Computed values

When ScCdInO4 [R3m] is calculated with MACE-MPA-0 (machine-learned potential), the volume of the conventional unit cell (hexagonal axes) is 298.6 Å³ and the number of atoms in the cell is 21. We ran r²SCAN on Mo₃Hf₂N₆ [P6₃/mcm] and found that its volume of the conventional unit cell is 244.9 Å³ and its number of formula units Z is 2. When Zn₅Ag₃Sr₂ [Ibam] is calculated with r²SCAN, the volume of the conventional unit cell is 849.6 Å³, the number of atoms in the cell is 40 and the volume per atom is 21.24 Å³. When Zn2GeP2I2 [C2] is calculated with PET-OMat-S+D3(BJ) (machine-learned potential), the volume of the conventional unit cell is 365.6 Å³ and the number of atoms in the cell is 14. When ScRbI₃ [P6₃/mmc] is calculated with r2SCAN+rVV10, the volume of the conventional unit cell (Z = 2) is 388.1 Å³. When BiYSe₃ [R3m] is calculated with r2SCAN+rVV10, the volume of the conventional unit cell (hexagonal axes) is 428.2 Å³ and the number of formula units Z is 3. When calcite-type scandium orthoborate is calculated with HSE, the volume of the conventional unit cell (hexagonal axes) is 300.3 Å³ and the number of atoms in the cell is 30. We ran r²SCAN on AlCu₇ [Fm3̄m] and found that its volume of the conventional unit cell (32 atoms) is 377.0 Å³ and its volume per atom is 11.78 Å³. When Cs3Au2Br [P4/mmm] is calculated with PET-MAD-S 1.6 (machine-learned potential), the volume of the conventional unit cell (Z = 1) is 235.6 Å³ and the volume per atom is 39.27 Å³. When Sn₂Ti₂Hf₅N₆ [P6̄m2] is calculated with r²SCAN, the volume of the conventional unit cell (15 atoms) is 199.9 Å³ and the volume per atom is 13.33 Å³. When Na₂In₂B₂P₄O₁₈H₂ [P2₁/c] is calculated with r²SCAN, the volume of the conventional unit cell is 669.6 Å³ and the number of atoms in the cell is 60. We ran r²SCAN on NiSnSe [P213] and found that its volume of the conventional unit cell (12 atoms) is 222.7 Å³ and its volume per atom is 18.56 Å³. When TaWV₂ [Fm3̄m] is calculated with GGA-PBEsol, the volume of the conventional unit cell (Z = 4) is 235.0 Å³ and the volume per atom is 14.69 Å³. When GaAl₂Ni₃Fe₃Ta₃ [Imm2] is calculated with SevenNet-0 (machine-learned potential), the volume of the conventional unit cell (Z = 2) is 316.1 Å³. When rock-salt zinc monoselenide is calculated with r²SCAN, the volume of the conventional unit cell (Z = 4) is 150.2 Å³. We ran r2SCAN+rVV10 on PbZr₃C [Cmcm] and found that its volume of the conventional unit cell (Z = 4) is 386.4 Å³. We ran HSE on MgS [R3m] and found that its volume of the conventional unit cell (hexagonal axes, Z = 9) is 407.5 Å³ and its volume per atom is 22.64 Å³. When Al₃Ir₂Rh [P4/mmm] is calculated with PET-OMat-S (machine-learned potential), the volume of the conventional unit cell (Z = 1) is 81.76 Å³. We ran GGA-PBEsol on Ta₃HfC₃Si [R3m] and found that its volume of the conventional unit cell (hexagonal axes) is 304.4 Å³ and its number of formula units Z is 3. We ran BEEF-vdW on W3Pt [P2/m] and found that its volume of the conventional unit cell is 64.56 Å³ and its number of atoms in the cell is 4. We ran PET-OMAD-S (machine-learned potential) on Ag₃CuI₄ [P4̄3m] and found that its volume of the conventional unit cell (Z = 1) is 254.1 Å³ and its volume per atom is 31.76 Å³. We ran MACE-MPA-0 (machine-learned potential) on MnMg₄Se₂Te₃ [Imm2] (remark: not the ground state) and found that its volume of the conventional unit cell (Z = 2) is 620.5 Å³. When RbTlTiO3 [Cmcm] is calculated with r2SCAN+rVV10, the volume of the conventional unit cell is 449.0 Å³, the number of atoms in the cell is 24 and the volume per atom is 18.71 Å³. When Ni₂YbSi₂ [Fmmm] is calculated with GGA-PBEsol, the volume of the conventional unit cell (Z = 4) is 288.3 Å³ and the volume per atom is 14.41 Å³.